Sr3Bi2Te2S4 (R-3m) / r²SCAN+rVV10 / unit cell volume (hexagonal axes): 972.5 Å³ / number of formula units Z: 3